Computed values

Within r2SCAN+U, CuCr4O12 (C2) is found to have a mean atomic volume of 13.7 Å³/atom.